Calculated properties

crystal	space group	system	theory	result
Tl₂ZnSnS₄	I4̄2m	-	r2SCAN+rVV10	electron density of states mass 0.40 m_e; effective density of conduction states at 300 K 6.4e+18 per cm³; distance to the next conduction band 1.67 eV; hole mass 0.64 m_e; hole density of states mass 0.90 m_e; effective density of valence states at 300 K 2.1e+19 per cm³
Fe₂CrSe₄	P1̄	-	hybrid DFT (HSE06)	calculated band gap 0.75 eV
Ga4TiO8	C2/m	interstitial Be	the study of a defect (r2SCAN, against HSE06's band edges, with one trapped carrier's self-interaction removed)	defect's formation energy in mid-gap, under the growth that favours it -1.14 eV; interstitial's formation energy in mid-gap, from its element -3.73 eV
Sn₃GeSe₄	Pm	-	r2SCAN+rVV10	elastic constant (C11) 35.2 GPa; elastic constant (C12) 31.8 GPa; elastic constant (C13) 15.4 GPa; elastic constant (C22) 78.7 GPa; elastic constant (C23) 12.1 GPa; elastic constant (C33) 54.5 GPa
PbAlCl₅	C2/c	-	r2SCAN+rVV10 shifted to the HSE06 gap	refractive index at long wavelengths 1.78; electronic permittivity 3.18; refractive index at 589 nm 1.83; birefringence at long wavelengths 0.112; birefringence at 589 nm 0.138; Abbe number 22
YPtSi	P-6m2	-	DFT (r2SCAN)	states at the Fermi level 0.68 per eV per atom
RhCuAl₂	Fm3̄m	-	DFT (r2SCAN)	ratio of the second-greatest to the greatest of the three principal plasma energies 1; share of sunlight that a flat surface absorbs 32 %; transmittance of daylight through a film 10 nm thick 61 %; plasmonic quality −ε1/ε2 at 633 nm 1.09; reflectance at 633 nm 56 %; contrast of the reflectance between polarisations at 633 nm 0 points
α-GeSe	Pnma	-1.5% biaxial strain in the (001) plane, other dimensions held	r2SCAN+rVV10	energy relative to the unstrained cell 2.864 meV/atom; mean in-plane stress, positive in tension -1.345 GPa